{"compound": "CuNpSe₂", "space_group": "P2₁/c", "system": "237Np Mössbauer spectroscopy", "method": "r²SCAN", "Np IS vs. NpAl₂ [mm/s]": 28}
{"compound": "Np₂C₃", "space_group": "I4̄3d", "system": "237Np Mössbauer spectroscopy", "method": "r²SCAN", "Np IS vs. NpAl₂ [mm/s]": 1}